Simulation summary

compound & symmetry & system & theory & result \\
\hline
RuPt2Au & P4/mmm & - & PBEsol & incompressibility 257 GPa \\
Mg$_3$Hg$_2$Se$_5$ & C2, no. 5 & - & r²SCANh & calculated E$_g$ 2.05 eV \\
SrNi$_4$SbAs$_2$ & P4/mmm, no. 123 & - & r2SCAN & L* (CIELAB colour) 76; a* 4; b* coordinate in CIELAB colour space 12; CIELAB chroma C* 13 \\
MnV$_2$TeO$_7$ & P$\bar{1}$, no. 2 & - & r²SCAN+U and HSE06 & high-frequency dielectric constant ε$_∞$ 4.37; ε$_0$ − ε$_∞$ 5.81; refractive index (RI) 2.09; refractive index anisotropy (Δn) 0.153; reflectivity below the band gap 0.124; electronic polarizability α$_e$ 18.2 Å³ per formula unit \\
K$_6$BaBr$_8$ & Fm$\bar{3}$m, no. 225 & - & r²SCAN+rVV10 & calculated direct gap E$_g$^dir 5.14 eV \\
Y2RhZn6 & P-3m1 & - & r2SCAN & atomic volume 17.4 Å3/atom \\
(10$\bar{1}$1)-oriented CuGeAsS surface & R3m, no. 160 & top layer As, then Ge and, on the other side, top layer Cu, then S & r2SCAN & mean surface excess energy per unit area 0.92 J m-2; mean direction-averaged surface stress (tensile positive) 0.3 N/m \\
fcc Al (110) deposited on orthorhombic Sr$_3$Sn$_2$O$_7$ (100), fit 2 & - & - & r²SCAN+rVV10 & d$_{min}$ (film–substrate) 1.77 Å; interfacial dipole 3.14 eV \\